1. Ca<sub>2</sub>InTaO<sub>6</sub> in #12: r2SCAN avg. Bader vol. (Ca) 12.1 Å3, avg. Bader vol. (In) 11.2 Å3, avg. Bader vol. (Ta) 8.8 Å3, avg. Bader vol. (O) 13.7 Å3